r2SCAN, harmonic predicts that PrNiPbH2 (P63/mmc) has an ω$_{max}$ (r2SCAN) of 1526 1/cm, an ω$_{min}$ at cell-doubling q-points (r2SCAN, negative if imaginary) of 45 1/cm, a high-to-low edge ratio of the lowest-lying vibrational band gap at the r2SCAN level (1 if no gap opens) of 1.34, a single-axis r.m.s. atomic displacement √⟨u²⟩ of Ni at T = 0 K (r2SCAN meta-GGA) of 0.0446 Å, a mean vibration frequency of nickel atoms with the r²SCAN meta-GGA of 178 1/cm and a ⟨F⟩_Ni (r²SCAN) of 166 N/m.
r²SCAN gives Zr3IrPtAuZn3 (P-6) a closest Au–Zn contact distance of 2.62 Å, a closest Pt–Zn contact distance of 2.67 Å, a closest Ir–Zn contact distance of 2.68 Å and a closest Zr–Ir contact distance of 2.76 Å.
r2SCAN+U gives KO$_8$P$_2$Pu (C2/m) a closest P–O contact distance of 1.48 Å, a closest Pu–O contact distance of 2.12 Å and a closest K–O contact distance of 2.80 Å.
r2SCAN+D4 gives BiAsO3 (Cc) a net magnetization of 0.0 Bohr magnetons per atom.
r2SCAN+rVV10 predicts that PtSn3S8 (R-3m) has a highest lattice vibrational frequency of 346 1/cm, a highest LO phonon frequency at Γ of 343 1/cm, a mean vibrational frequency of 225 1/cm, a Debye temperature Θ$_D$ based on the mean phonon frequency ⟨ω⟩ of 431 K, a largest gap in the phonon spectrum of 16 1/cm and a zero-point vibrational energy (ZPVE) of 41.8 meV per atom.
HSE06 + SOC predicts that AgBi$_2$O$_6$Rh (R3) has a thermopower of the undoped material at 600 K assuming DOS-proportional scattering of -637 μV/K and a thermopower of the undoped material at 900 K assuming DOS-proportional scattering of -426 μV/K.
r2SCAN+rVV10 gives MnIr(110)/GdNbO$_4$(010) (remark: this method failed a lab check: work of separation) a work of separation per unit area of 1.56 J/m^2.
r2SCAN+rVV10 predicts that BiInSn$_2$ (Fm$\bar{3}$m) has an electronic DOS at the Fermi energy of 0.71 per eV per atom.
r2SCAN+rVV10 predicts that HgIn$_2$S$_3$Te (P1) has a tellurium 5s band centre (filled states only, valence band top at zero) of -10.46 eV, a tellurium 5p occupation number per atom of 4.3, a tellurium 5p band centre (filled states only, valence band top at zero) of -1.94 eV, a sulfur 3p occupation number per atom of 4.7 and a sulfur 3p band centre (filled states only, valence band top at zero) of -2.44 eV.
r²SCAN gives BCCo$_2$Sc (Cmcm) a Sc-site V$_{zz}$ of 2.11 ×10²¹ V/m², an electric field gradient asymmetry η at the scandium nucleus of 0.20, a magnitude of the Sc quadrupole coupling constant of 11.2 MHz, a highest nuclear quadrupole resonance frequency of scandium of 2.39 MHz, a Co-site V$_{zz}$ of 5.30 ×10²¹ V/m² and an electric field gradient asymmetry η at the cobalt nucleus of 0.71.
r²SCAN gives alpha-MnAs (P63/mmc) an absorptive part of the interband relative permittivity at 0.5 eV of 71, an absorptive part of the interband relative permittivity at 0.75 eV of 64, an absorptive part of the interband relative permittivity at 1 eV of 28, an absorptive part of the interband relative permittivity at 1.25 eV of 19, an absorptive part of the interband relative permittivity at 1.5 eV of 15 and an absorptive part of the interband relative permittivity at 2 eV of 13.
DD-RSH-CAM with spin-orbit coupling predicts that Ba$_2$O$_6$SrU (R$\bar{3}$) has a calculated DD-RSH-CAM E$_g$(min. direct) − E$_g$(fundamental) of 0.05 eV.
r²SCAN predicts that CaO$_7$P$_2$Pd (Imma) (for T = 600 K) has a median heat-carrier MFP of 5.9 nm, a median phonon group velocity (heat-carrying modes) of 2.5 km s⁻¹ and a median relaxation time of heat-carrying phonons of 2.5 ps.
HSE06 + SOC predicts that Cd$_2$STe (I$\bar{4}$2d) has an intrinsic charge-carrier density (n$_i$, 900 K) of 1.7e+15 cm⁻³.
r2SCAN + SOC predicts that As$_2$Cu$_2$Na$_3$Rb (Pm) has a spin splitting ΔE$_{VB}$ of 0.00 meV, an α (VB spin splitting) of 0.24 eV Å, a SOC-induced conduction-band spin splitting of 0.00 meV and a conduction band spin splitting parameter α$_c$ of 0.17 eV Å.
HSE06 + SOC gives p-type transport in chalcopyrite AgAlTe$_2$ a peak τ-scaled power factor σS²/τ at room temperature under the constraint abs(S) ≥ 100 μV K⁻¹ of 5.4 ×10¹⁰ W/(m K² s).